Within SevenNet-l3i5 (machine-learned potential), SrMgAgAl₂ [Imm2, orthorhombic] is found to have a unit cell volume of 235.1 Å³ and a number of atoms in the cell of 10.

La2ZrFe9 [R-3m] was studied in r²SCAN, where its unit cell volume (hexagonal axes) equals 571.3 Å³ and its number of formula units Z equals 3.

Within MACE-MPA-0 (machine-learned potential), AlCu [C2/m, monoclinic] is found to have a unit cell volume (Z = 8) of 216.3 Å³ and a volume per atom of 13.52 Å³.

Be₂ThSe₄ [C222, orthorhombic] was studied in rev-vdW-DF2, where its unit cell volume equals 307.3 Å³ and its number of atoms in the cell equals 14.